Simulation summary

| Crystal | Symmetry | Case | Functional | Remark | Result |
|---|---|---|---|---|---|
| Pt2GeO6 | C2/m | holes | r2SCAN with spin–orbit coupling | - | highest power factor over relaxation time (300 K) 15 ×10¹⁰ W/(m K² s); highest power factor over relaxation time (600 K) 27 ×10¹⁰ W/(m K² s); highest power factor over relaxation time (900 K) 30 ×10¹⁰ W/(m K² s) |
| Pd2In2O7 | Fd-3m | holes | r2SCAN with spin–orbit coupling | - | highest power factor over relaxation time (300 K) 20 ×10¹⁰ W/(m K² s); highest power factor over relaxation time (600 K) 44 ×10¹⁰ W/(m K² s); highest power factor over relaxation time (900 K) 54 ×10¹⁰ W/(m K² s) |
| tetragonal AgZn2GaO4 | I-42m | mobile electrons | HSE06 with spin–orbit coupling | - | highest power factor over relaxation time (300 K) 2.0 ×10¹⁰ W/(m K² s); highest power factor over relaxation time (600 K) 5.7 ×10¹⁰ W/(m K² s); highest power factor over relaxation time (900 K) 10 ×10¹⁰ W/(m K² s) |
| orthorhombic CuScZrS4 | Imma | p-type transport | HSE06 with spin–orbit coupling | - | highest power factor over relaxation time (300 K) 12 ×10¹⁰ W/(m K² s); highest power factor over relaxation time (600 K) 31 ×10¹⁰ W/(m K² s); highest power factor over relaxation time (900 K) 52 ×10¹⁰ W/(m K² s) |
| monoclinic CuC4ONH7Cl | C2/m | mobile electrons | HSE06 with spin–orbit coupling | - | highest power factor over relaxation time (300 K) 7.9 ×10¹⁰ W/(m K² s); highest power factor over relaxation time (600 K) 12 ×10¹⁰ W/(m K² s); highest power factor over relaxation time (900 K) 12 ×10¹⁰ W/(m K² s) |
| orthorhombic SrYAl3O7 | Cmm2 | p-type transport | r2SCAN with spin–orbit coupling | The holes are so heavy that they may hop rather than move in bands, which the calculation assumes | highest power factor over relaxation time (300 K) 6.8 ×10¹⁰ W/(m K² s); highest power factor over relaxation time (600 K) 11 ×10¹⁰ W/(m K² s); highest power factor over relaxation time (900 K) 14 ×10¹⁰ W/(m K² s) |
| tetragonal Tl2HgSiSe4 | I-42m | mobile electrons | r2SCAN with spin–orbit coupling | The undoped crystal's own electrons and holes change the coefficient by 10 μV/K or more up to 10¹⁸ per cm³ at 900 K, and the second set's often at heavier doping and lower temperature too. Those values hang on the gap, and on giving electrons and holes the same relaxation time. r2SCAN usually makes a gap too narrow. HSE06 gives these bands a gap of 1.10 eV | highest power factor over relaxation time (with a coefficient of at least 100 microvolt per K, 300 K) 4.5 ×10¹⁰ W/(m K² s) |
| monoclinic Ga2AlAsTe3 | Cm | mobile electrons | HSE06 with spin–orbit coupling | - | highest power factor over relaxation time (with a coefficient of at least 100 microvolt per K, 300 K) 9.7 ×10¹⁰ W/(m K² s) |